Simulation summary

| crystal | symmetry | system | functional | remark | result |
|---|---|---|---|---|---|
| GaPO2S2 | C2 | - | DFT (r2SCAN) | - | computed direct band gap 3.64 eV |
| La2MnSnSe5 | Cmc21 | - | r²SCAN+rVV10 | - | bulk/shear modulus ratio 2.24; v_l 3.92 km/s; speed of sound (transverse waves) 2.07 km/s; average acoustic velocity 2.31 km/s; Debye temperature 233 K; minimum lattice contribution to the thermal conductivity 0.51 W/m-K |
| Ba3CaRh2O9 | C2/c | - | DFT (r2SCAN) | - | net spin moment 0.27 μ_B/atom |
| HfTi2Te6 | - | Al substituting for Ti in a sheet, 1 in 8 | DFT (r2SCAN) | - | substitution energy 1.64 eV |
| Ba3PbO4 | C2/m | - | DFT (r2SCAN) | - | E_hull 16 meV/atom; cohesive energy (E_coh) 4.95 eV/atom; theoretical density 6.81 g/cm3; DFT+SOC formation energy -2.388 eV/atom |
| amorphous Fe0.73Al0.18Ta0.09 alloy | - | - | DFT (r2SCAN) | a learned potential made the glass; some cells are partly ordered | mass per unit volume 7.95 g/cm3 |
| Sc2PdGa | P4/mmm | - | DFT (r2SCAN) | - | volume-normalized absorption cross section of a small nanosphere in water (400–700 nm) 20 μm²/μm³; volume-normalized absorption cross section of a small nanosphere in water (700–1350 nm) 5.6 μm²/μm³ |
| BaRh5Sb2 | Immm | antimony-121 Mössbauer spectra | DFT (r2SCAN) | - | isomeric shift of Sb referred to InSb 2.12 mm/s; quadrupole coupling eQV_zz at the Sb site -5.32 mm/s; Sb-site V_zz 12.1 ×10²¹ V/m²; electric field gradient asymmetry η at the antimony nucleus 0.11 |
| ScTaRu2 | Pmma | - | DFT (r2SCAN) | - | d_NN(Ta–Ru) 2.63 Å; d_NN(Sc–Ru) 2.76 Å |
| cubic Laves phase GdRh2 | - | (311) surface plane, top layer half a plane of Rh, then Gd | DFT (r2SCAN) | - | direction-averaged surface stress (tensile positive) 2.3 N/m |
| NbSeSCl2 | P-1 | - | r²SCAN with spin–orbit coupling | - | magnitude of the valence-band spin splitting 0.00 meV; spin-splitting parameter α of the valence band 0.00 eV Å; conduction-band spin splitting Δ_c 0.00 meV; spin-splitting coefficient α for conduction electrons 0.00 eV Å |
| film of Al(111) [Fm-3m] on TaTe2(20-1) [C2/m] | - | - | r²SCAN+rVV10 | - | work of separation per unit area 0.626 J m-2; shortest nearest-neighbor distance across the interface 2.92 Å; interfacial contact potential -0.943 eV |